Simulation summary

Compound & Symmetry & Method & Reflectivity for light of wavelength 450 nm [%] & Reflectivity for light of wavelength 550 nm [%] & Reflectivity for light of wavelength 633 nm [%] & Reflectivity for light of wavelength 650 nm [%] \\
\hline
TaGe$_{2}$ (tantalum digermanide) & P4/nmm & DFT (r2SCAN) & 46 & 41 & 40 & 39 \\
LaNiCuGa5 & Imm2 & DFT (r2SCAN) & 57 & 60 & 62 & 62 \\
Ta$_{4}$AlC$_{2}$As & P-6m2 & DFT (r2SCAN) & 47 & 48 & 50 & 50 \\
AcIrAsO & P4/nmm & DFT (r2SCAN) & 32 & 35 & 28 & 27 \\
YMg3Pd2 & Immm & DFT (r2SCAN) & 57 & 68 & 68 & 68 \\
ZrCu$_{2}$Ga$_{3}$ & Cmmm & DFT (r2SCAN) & 52 & 51 & 50 & 49 \\
ScAgAu$_{2}$ & Pmmn & DFT (r2SCAN) & 39 & 54 & 62 & 64 \\
YRhPtSi2 & I-4m2 & DFT (r2SCAN) & 41 & 54 & 55 & 57 \\
AcHg$_{2}$Al$_{2}$ & P4/nmm & DFT (r2SCAN) & 57 & 58 & 58 & 57 \\
Hf$_{2}$NiGa$_{3}$ & Cm & DFT (r2SCAN) & 47 & 46 & 48 & 49 \\
Sr$_{4}$Au$_{2}$Bi$_{5}$ & P2/m & r2SCAN+rVV10 & 45 & 63 & 65 & 66 \\
Ag$_{2}$HgSnSe$_{2}$S$_{2}$ & Fmm2 & r2SCAN+rVV10 & 23 & 26 & 26 & 27 \\
RbLiTlSe$_{2}$ & C2/m & r2SCAN+rVV10 & 20 & 15 & 29 & 31 \\
Mg$_{2}$ZnSi & Amm2 & DFT (r2SCAN) & 55 & 54 & 50 & 49 \\
Sc4Cu2Ga5 & P2/m & DFT (r2SCAN) & 48 & 49 & 52 & 52 \\
Y$_{5}$Sc$_{4}$Ir$_{4}$ & I4/m & DFT (r2SCAN) & 48 & 44 & 50 & 51 \\